Calculated properties

We ran PBEsol on monoclinic N8Ta3W5 [C2/m] and found that its unit cell volume is 325.1 Å³ and its number of atoms in the cell is 32.
When rhombohedral Au3Na2Si [R-3m] is calculated with r2SCAN, the unit cell volume (hexagonal axes) is 338.2 Å³, the number of formula units Z is 3 and the volume per atom is 18.79 Å³.